Calculated properties

compound	symmetry	theory	result
Ca-Y-Mg compound Ca₂YMg₉	R3̄m, no. 166	r2SCAN meta-GGA	states at the Fermi level per eV per atom of its element (Ca 3d) 0.76; states at the Fermi level per eV per atom of its element (Y 4d) 1.56
vanadium molybdenum boride V₂MoB₂	P4/mbm, no. 127	r2SCAN meta-GGA	states at the Fermi level per eV per atom of its element (V 3d) 0.58; states at the Fermi level per eV per atom of its element (Mo 4d) 0.41; states at the Fermi level per eV per atom of its element (B 2p) 0.071
Ni-Au-Sn compound Ni₂AuSn	Pmmn, no. 59	r2SCAN meta-GGA	states at the Fermi level per eV per atom of its element (Ni 3d) 0.64; states at the Fermi level per eV per atom of its element (Au 5d) 0.12; states at the Fermi level per eV per atom of its element (Sn 5s) 0.060; states at the Fermi level per eV per atom of its element (Sn 5p) 0.35
La₄Rh₁₂B₃As	Im3̄m, no. 229	r2SCAN meta-GGA	states at the Fermi level per eV per atom of its element (La 5d) 0.079; states at the Fermi level per eV per atom of its element (La 4f) 0.009; states at the Fermi level per eV per atom of its element (Rh 4d) 0.93; states at the Fermi level per eV per atom of its element (B 2p) 0.031; states at the Fermi level per eV per atom of its element (As 4s) 0.002; states at the Fermi level per eV per atom of its element (As 4p) 0.063
Sr-Pd-Au-Ga compound Sr₂PdAuGa₄	Amm2, no. 38	r2SCAN meta-GGA	states at the Fermi level per eV per atom of its element (Sr 4d) 0.39; states at the Fermi level per eV per atom of its element (Pd 4d) 0.19; states at the Fermi level per eV per atom of its element (Au 5d) 0.088; states at the Fermi level per eV per atom of its element (Ga 4s) 0.056; states at the Fermi level per eV per atom of its element (Ga 4p) 0.41
cobalt silicide Co₂Si₃	P4̄c2, no. 116	r2SCAN meta-GGA	states at the Fermi level per eV per atom of its element (Co 3d) 0.79; states at the Fermi level per eV per atom of its element (Si 3p) 0.20
Ti-Nb-Mn-Fe compound TiNbMnFe	F4̄3m, no. 216	r2SCAN meta-GGA	states at the Fermi level per eV per atom of its element (Ti 3d) 0.22; states at the Fermi level per eV per atom of its element (Nb 4d) 0.18; states at the Fermi level per eV per atom of its element (Mn 3d) 0.25; states at the Fermi level per eV per atom of its element (Fe 3d) 0.16
La-Zn compound LaZn	Cmcm, no. 63	r2SCAN meta-GGA	states at the Fermi level per eV per atom of its element (La 5d) 1.33; states at the Fermi level per eV per atom of its element (La 4f) 0.13; states at the Fermi level per eV per atom of its element (Zn 3d) 0.013
NiCoTe4	C2/m	r2SCAN+rVV10	states at the Fermi level per eV per atom of its element (Ni 3d) 0.24; states at the Fermi level per eV per atom of its element (Co 3d) 0.30; states at the Fermi level per eV per atom of its element (Te 5s) 0.013; states at the Fermi level per eV per atom of its element (Te 5p) 0.36
Ru-Rh-Pt compound Ru₂Rh₅Pt₂	P1̄, no. 2	r2SCAN meta-GGA	states at the Fermi level per eV per atom of its element (Ru 4d) 1.14; states at the Fermi level per eV per atom of its element (Rh 4d) 1.17; states at the Fermi level per eV per atom of its element (Pt 5d) 0.73
copper zinc selenide CuZnSe₂	P3m1, no. 156	r2SCAN meta-GGA	states at the Fermi level per eV per atom of its element (Cu 3d) 0.59; states at the Fermi level per eV per atom of its element (Zn 3d) 0.023; states at the Fermi level per eV per atom of its element (Se 4p) 0.58
ZrFe₂CP	Cmcm, no. 63	r2SCAN meta-GGA	states at the Fermi level per eV per atom of its element (Zr 4d) 0.50; states at the Fermi level per eV per atom of its element (Fe 3d) 0.92; states at the Fermi level per eV per atom of its element (C 2p) 0.12; states at the Fermi level per eV per atom of its element (P 3p) 0.070